Simulation summary

According to r²SCAN, TaNb2V in P4/mmm, No. 123 has a logarithmic volume derivative of the magnetic moment of 5.42.
At the r²SCAN level, Zr2MoAl in P4/mmm shows a maximum ρλ over the transport axes of 24.3 ×10⁻¹⁶ Ω m².
According to r²SCAN, ZrMnRh4Zn2 in P4/mmm, No. 123 has a Zr 4d partial density of states at the Fermi level per eV per Zr atom of 0.24, a Mn 3d partial density of states at the Fermi level per eV per Mn atom of 0.35, a Rh 4d partial density of states at the Fermi level per eV per Rh atom of 0.61 and a Zn 3d partial density of states at the Fermi level per eV per Zn atom of 0.008.
According to r²SCAN+rVV10 and r²SCAN, BaHgS2 in Pmc21 has a peak electromechanical coupling k² of the shear thickness mode of 7.1 %, a max. e31,f (clamped film) of 0.46 C/m² and an energy harvesting figure of merit in the optimum orientation of 1.4 GPa.